Simulation summary

MACE-MPA-0 (machine-learned potential) gives Sc2HfN3 [Immm] a cell volume V (12 atoms) of 137.3 Å³.

optB88-vdW predicts that rock-salt magnesium selenide [#225] has a cell volume V (8 atoms) of 170.1 Å³.